Simulation summary

crystal & symmetry & theory & result \\
\hline
FeSc$_{7}$Br$_{12}$ & No. 148 & r2SCAN+rVV10 & m$_{e}$* (∥ ab) 26 mₑ; electron effective mass m$_{e}$* along the c direction 4.1 mₑ \\
Rb$_{3}$Dy$_{2}$YS$_{6}$ & No. 12 & r2SCAN+rVV10 & electron m* (∥ a) 0.49 mₑ; electron effective mass along b 0.49 mₑ; conduction-band effective mass normal to the (001) plane 0.67 mₑ \\
Ca$_{2}$Zr$_{7}$O$_{16}$ & No. 148 & r2SCAN meta-GGA & m$_{e}$* (∥ ab) 6.6 mₑ; electron effective mass m$_{e}$* along the c direction 2.5 mₑ \\
BaHfWN$_{4}$ & No. 11 & r2SCAN meta-GGA & electron effective mass along b 0.76 mₑ; electron mass 7° off the [10−1] direction 2.1 mₑ; electron mass 22° off the [101] direction 5.8 mₑ \\
C$_{20}$H$_{22}$N$_{2}$O$_{10}$S$_{2}$Zn & No. 12 & r2SCAN+rVV10 & electron effective mass along b 7.6 mₑ; effective mass of electrons at an angle of 5° to the crystallographic c axis 12 mₑ \\
CsAlH5As3O12 & Cc & r2SCAN meta-GGA & m$_{e}$* (⊥ bc) 0.46 mₑ; electron effective mass m$_{e}$* along the c direction 0.51 mₑ; electron effective mass along b 0.52 mₑ \\
NdEuCuS$_{3}$ & No. 62 & r2SCAN meta-GGA & electron effective mass along b 0.62 mₑ; electron m* (∥ a) 1.9 mₑ; electron effective mass m$_{e}$* along the c direction 2.1 mₑ \\
tetragonal potassium hydrogen difluoride & - & r2SCAN meta-GGA & m$_{e}$* (∥ ab) 0.58 mₑ; electron effective mass m$_{e}$* along the c direction 0.58 mₑ \\